First-principles data

According to r2SCAN+rVV10, Zr2Mn2N (P-3m1) has a cell volume of 80.65 Å³, a number of formula units Z of 1 and a volume per atom of 16.13 Å³.
At the DFT (r2SCAN) level, Ag5Pb2O6 (P-31m) shows a cell volume of 198.8 Å³ and a number of formula units Z of 1.
According to r2SCAN+rVV10, CuBeS2 (P-4m2) has a cell volume of 187.6 Å³ and a number of atoms in the cell of 12.
According to DFT (r2SCAN), Zr6BiSb (Pm-3) has a cell volume (Z = 1) of 180.3 Å³.
At the RPBE level, Hf2Ti2C3N (R-3m) shows a cell volume (hexagonal axes) of 275.5 Å³ and a number of formula units Z of 3.
According to PBE+D3(BJ), Mo4S6SeTe (Pm) has a cell volume of 220.2 Å³, a number of formula units Z of 1 and a volume per atom of 18.35 Å³.
At the r2SCAN+D3(BJ) level, Nb2ReS6 (Cm) shows a cell volume of 332.1 Å³ and a number of atoms in the cell of 18.
At the DFT (r2SCAN) level, TiCo5Al4 (P4/mmm) shows a cell volume (10 atoms) of 117.8 Å³ and a volume per atom of 11.78 Å³.